DFT results

Al₀.₆₂₅Ga₀.₃₇₅N–In₀.₃₁₂₅Al₀.₆₈₇₅N heterointerface (substrate: GaN(0001)) / HSE06+SOC (remark: this method failed a lab check: barrier for holes) / hole barrier from Al₀.₆₂₅Ga₀.₃₇₅N into In₀.₃₁₂₅Al₀.₆₈₇₅N: -0.424 eV
ordered ZnSnAs₀.₅P₁.₅ (space group C2, #5) / r²SCAN+SOC (remark: The undoped crystal's own electrons and holes change the coefficient by 10 μV/K or more up to 10¹⁸ per cm³ at 900 K, and the second set's often at heavier doping and lower temperature too. Those values hang on the gap, and on giving electrons and holes the same relaxation time. r2SCAN usually makes a gap too narrow. HSE06 gives these bands a gap of 1.37 eV) / Seebeck coefficient S of the undoped material at 600 K: -504 μV K⁻¹ / Seebeck coefficient S of the undoped material at 900 K: -292 μV K⁻¹
tetragonal Ba₂SnO₄(001) covered by trigonal BaMg₂Sb₂(0001) / r²SCAN+rVV10 with HSE06 band edges / hole barrier from BaMg₂Sb₂ into Ba₂SnO₄: 3.09 eV / electron barrier from Ba₂SnO₄ into BaMg₂Sb₂: -0.17 eV
PuLaNa₂Se₄ (space group P2/m, #10) / r²SCAN+rVV10 / computed smallest direct gap: 1.02 eV / computed fundamental gap including spin–orbit effects: 0.79 eV
Ag₄CaF₆ (space group P1, #1), holes / r²SCAN+SOC (remark: The undoped crystal's own electrons and holes change the coefficient by 10 μV/K or more up to 10¹⁸ per cm³ at 600 K and up to 10¹⁹ at 900 K, and the second set's often at heavier doping and lower temperature too. Those values, of which some even have their sign reversed, hang on the gap, and on giving electrons and holes the same relaxation time. r2SCAN usually makes a gap too narrow. HSE06 gives these bands a gap of 2.35 eV; The holes are so heavy that they may hop rather than move in bands, which the calculation assumes) / thermoelectric power (TEP) at 600 K with doping of 1e+18 per cubic centimetre: 811 μV K⁻¹ / thermoelectric power (TEP) at 600 K with doping of 1e+19 per cubic centimetre: 625 μV K⁻¹ / thermoelectric power (TEP) at 600 K with doping of 1e+20 per cubic centimetre: 427 μV K⁻¹ / thermoelectric power (TEP) at 600 K with doping of 1e+21 per cubic centimetre: 226 μV K⁻¹
ordered Hg₀.₄Zn₀.₆S₀.₂Se₀.₈ (space group R3m, #160) / PET-OMAD-S (machine-learned potential) / frequency of the lowest Γ-point optical mode (negative values denote imaginary frequencies): 16.75 1/cm
Cr3Rh4Ge (space group I4/mmm) / r²SCAN / shear modulus μ: 98.9 GPa / modulus of elasticity in tension: 254 GPa / negative ratio of transverse to axial strain: 0.29 / theoretical density: 9.74 g/cm^3 / bulk modulus (K): 197 GPa / A^U: 0.96
AuCdTi₄ (space group Pmmn, #59) / GGA-PBEsol / heat of formation: -0.21 eV atom⁻¹
Ni5Ga3 (space group Cmmm) / r²SCAN / ε_2 at 0.5 eV excluding the intraband (Drude) term: 45 / ε_2 at 0.75 eV excluding the intraband (Drude) term: 64 / ε_2 at 1 eV excluding the intraband (Drude) term: 47 / ε_2 at 1.25 eV excluding the intraband (Drude) term: 43 / ε_2 at 1.5 eV excluding the intraband (Drude) term: 33 / ε_2 at 2 eV excluding the intraband (Drude) term: 16
AgCrZrS4 (space group P2/m) / r²SCAN / AFM ordering temperature (T_N): 63 K / mean-field estimate of the ordering temperature: 113 K / Curie–Weiss temperature: 46 K / width of the magnon spectrum: 37 meV / maximum spin wave speed c_max: 4.8 km s⁻¹ / minimum magnon velocity v_min: 2.6 km s⁻¹
Fm-3m CaF2(111) on P63mc GaN(0001)A / r²SCAN+rVV10 with HSE06 band edges / hole barrier from CaF₂ into GaN: -3.58 eV / electron barrier from GaN into CaF₂: 2.71 eV
AlNb₂Ta₈ (space group P1̄, #2) / r²SCAN / magnitude of C_Q(Al): 7.25 MHz / maximum aluminum nuclear quadrupole resonance (NQR) frequency: 2.17 MHz
TaHfVSe₆ (space group R3, #146) / rev-vdW-DF2 / heat of formation: -0.93 eV atom⁻¹
ordered WS₀.₇₅Se₁.₂₅ (space group Pm, #6) / r²SCAN+D3(BJ) / shortest Se nearest-neighbour distance: 2.522 Å / largest Se–ligand distance in the first coordination shell: 2.532 Å
BeAg₂SiTe₄ (space group I4̄, #82), holes / HSE06+SOC / max. power factor/τ (Seebeck magnitude ≥ 100 μV/K, T = 300 K): 4.1 ×10¹⁰ W/(m K² s) / max. power factor/τ (Seebeck magnitude ≥ 100 μV/K, T = 600 K): 22 ×10¹⁰ W/(m K² s)
wurtzite-derived Zn₂PN₃, with r2SCAN cell and atomic positions / HSE06 / computed smallest direct gap: 4.97 eV
Pd₅Zr₃ (space group P4/mmm, #123), with the lattice vectors of Ti₃Pd₅ / r²SCAN / mean NN distance: 2.695 Å / mean bond length between the Zr site and its 14 nearest neighbours: 2.910 Å
Mg₃TiO₈B₂ (space group Pmc2₁, #26), holes / HSE06+SOC (remark: The holes are so heavy that they may hop rather than move in bands, which the calculation assumes) / thermoelectric power (TEP) at 900 K with doping of 1e+18 per cubic centimetre: 849 μV K⁻¹ / thermoelectric power (TEP) at 900 K with doping of 1e+19 per cubic centimetre: 650 μV K⁻¹ / thermoelectric power (TEP) at 900 K with doping of 1e+20 per cubic centimetre: 452 μV K⁻¹ / thermoelectric power (TEP) at 900 K with doping of 1e+21 per cubic centimetre: 251 μV K⁻¹
HgRb₂SiTe₄ (space group I4̄2m, #121) / HSE06 / computed E_gap: 1.55 eV
SnCo₁₃La₆ (space group I4/mcm, #140), (103) slab, terminated by Co over Co, Co, Co, La, Co, 2 Co, La, LaCo, Sn, LaCo, La, 2 Co, Co, La, Co, Co, Co, Co, Co, La and 3 Co / r²SCAN / work function Φ: 3.20 eV
CrSrF₆ (space group R3̄, #148) / r²SCAN+U (remark: has imaginary modes; without LO-TO splitting) / highest Γ-point phonon frequency: 617 1/cm
Sc₃GeN (space group Cmcm, #63) / r²SCAN / average volume per atom: 16.7 A^3/atom
Li10Mg3Zn7N10 (space group Pmn21), (110) surface / r²SCAN / surface formation energy: 1.42 J/m²
Cs₄HCl₂F (space group P2/m, #10) / r²SCAN+rVV10 / mean Bader effective charge Q_B of Cs: 0.84 e / mean Bader effective charge Q_B of H: -0.76 e / mean Bader effective charge Q_B of Cl: -0.85 e / mean Bader effective charge Q_B of F: -0.89 e
melt-quenched amorphous Al₀.₈₉Nb₀.₁₁O₁.₆₁ / r²SCAN+rVV10 (remark: a learned potential made the glass) / harmonic specific heat at 100 K: 0.208 J/(g K) / harmonic specific heat at 150 K: 0.366 J/(g K) / harmonic specific heat at 200 K: 0.505 J/(g K) / harmonic specific heat at 250 K: 0.620 J/(g K) / harmonic specific heat at 300 K: 0.710 J/(g K) / harmonic specific heat at 400 K: 0.833 J/(g K)
Rb2MgSnCl6 (space group Fm-3m) / r²SCAN+rVV10 / effective mass of electrons: 0.48 m0
langbeinite-type W₃Mg₂Cs₂O₁₂ / r²SCAN / heat of formation: -2.56 eV atom⁻¹
KPN2 (space group Fd-3m) / PET-MAD-S 1.6 (machine-learned potential) / aggregate compressional wave velocity V_P: 10.22 km s⁻¹ / polycrystalline transverse sound velocity: 5.966 km s⁻¹ / Debye temperature from elastic constants: 843.4 K
BaSn3O4 (space group P-62c) / r²SCAN+rVV10 / shear modulus μ: 25 GPa / modulus of elasticity in tension: 64 GPa
Fm-3m PbS(100) on Fm-3m Tl2PtCl6(100) / r²SCAN+rVV10 / work of separation: 0.24 J/m² / shortest film–substrate distance: 3.38 Å / interface dipole barrier: -0.18 eV
Co₄Mn₃Ge (space group I4/mmm, #139), (101) slab, terminated by Co over Mn, Co, Mn, Co and Mn / r²SCAN / work function Φ: 4.21 eV
a-Zr₀.₆Si₀.₄O₁.₇₁N₀.₁₉ gate dielectric on GaN / r²SCAN with hybrid band edges (remark: a learned potential made the glass; this method failed a lab check: barrier for electrons) / conduction band offset (Zr₀.₆Si₀.₄O₁.₇₁N₀.₁₉ relative to GaN): 1.889 eV